First-principles data

* CrOs₃Al₂ (space group Cmmm): SOGGA11 net moment per formula unit 0.00 μB
* W₂CoRh₅ (space group Amm2): r²SCAN net moment per formula unit 1.72 μB
* Sr₆MgAu₂ (space group Immm): r²SCAN net moment per formula unit 0.00 μB
* VCrTi₂Ta₂C₆ (space group C2): r²SCAN (remark: doubtful; another spin order may be lower) net moment per formula unit 1.22 μB
* Co₆Cu₂AgAl₆ (space group Fmmm): PBEsol (remark: another spin order may be lower) net moment per formula unit 6.93 μB
* CaTmNiGe₃ (space group Pmmn): r²SCAN (remark: 4f moments left out) net moment per formula unit 0.00 μB
* Sc₂ZrRe₃Os₂ (space group R3̄m): r²SCAN net moment per formula unit 0.00 μB
* V₂SiO₅ (space group Cmc2₁): PBE+U net moment per formula unit 0.00 μB
* Li₃UO₄ (space group I4/mmm): r2SCAN+SOC (remark: other calculations of this phase find no net moment) net moment per formula unit 0.96 μB
* HfRh₂Co (space group P4/mmm): LDA (remark: doubtful: it relaxed to a cell whose proportions differ from the given one's by over 8%) net moment per formula unit 0.00 μB
* RbFeP3O9 (space group R3): r²SCAN (remark: another spin order may be lower) net moment per formula unit 4.00 μB
* Li3Zn2OsO6 (space group C2/m): r²SCAN net moment per formula unit 0.00 μB
* Ti3Pd7 (space group P4/mmm): r²SCAN net moment per formula unit 0.00 μB
* RbCuS (space group Cmcm): PBE net moment per formula unit 0.00 μB
* Gd2SiO (space group R-3m): r²SCAN net moment per formula unit 0.00 μB
* MgHfAl2 (space group P4/mmm): r²SCAN net moment per formula unit 0.00 μB
* Ba2Sr2BeO5 (space group I-42m): r²SCAN net moment per formula unit 0.00 μB
* CaCO₃ (calcium carbonate) (space group P3₂21): r²SCAN net moment per formula unit 0.00 μB
* RbCdAs (space group P6₃/mmc): r²SCAN net moment per formula unit 0.00 μB
* SrMnBi₂ (space group P4/nmm): revPBE net moment per formula unit 0.00 μB
* LiFe(AsO₄)(OH) (space group P1̄): r2SCAN+U net moment per formula unit 0.00 μB
* Co₃BeSi₂ (space group Cmmm): r²SCAN net moment per formula unit 1.5 μB
* Cs₃Co₂W₂Cl₁₃ (space group Cm): r2SCAN+U+rVV10 net moment per formula unit 0.00 μB
* K₂AuBi (space group Cmcm): HSE06 net moment per formula unit 0.00 μB
* CrPdGe (space group Pnma): PBE net moment per formula unit 0.00 μB
* C₁₀H₆Cl₂CuI₄N₂ (space group P1̄): HSE06+D3(BJ) net moment per formula unit 1.0 μB
* RbCrS₂ (space group R3m): optB86b-vdW+U (remark: another spin order may be lower) net moment per formula unit 3.0 μB
* SiTe₂Se₂ (space group P3₁): r2SCAN+rVV10 net moment per formula unit 0.00 μB
* Ca₃P₃N₇ (space group P2/c): r²SCAN net moment per formula unit 0.00 μB
* Na4Y3UTe8 (space group R-3m): r2SCAN+rVV10 net moment per formula unit 0.00 μB
* RuNi6Ag3 (space group P3m1): r²SCAN (remark: another spin order may be lower) net moment per formula unit 3.21 μB
* Ti₆Ge₅ (space group Ibam): r²SCAN net moment per formula unit 0.00 μB